Calculated properties

We ran r2SCAN on Sr2Pb2GdCu3O8 (P4/mmm) and found that its energy of the lowest non-ferromagnetic order relative to the ferromagnetic state is -46 meV per magnetic atom.
We ran r2SCAN on triclinic Cr3Ir4MoO20 (P1, No. 1) and found that its energy of the lowest non-ferromagnetic order relative to the ferromagnetic state is -10 meV per magnetic atom.